Computed values

Formula  Symmetry  Functional  Result
Ni2RuPt3  Cmmm, #65  r2SCAN + SOC  magnetocrystalline anisotropy energy per unit volume 6.60 MJ/m³; magnetocrystalline anisotropy energy 1.1 meV per magnetic atom; μ₀H_a 36 T; magnetic hardness parameter 6.26; upper bound on (BH)_max 42 kJ/m³; spin magnetisation 0.46 T
Ni12Ga3Sn  P4/mmm, #123  r2SCAN + SOC  magnetocrystalline anisotropy energy per unit volume -0.077 MJ/m³; magnetocrystalline anisotropy energy -0.0080 meV per magnetic atom; spin magnetisation 0.20 T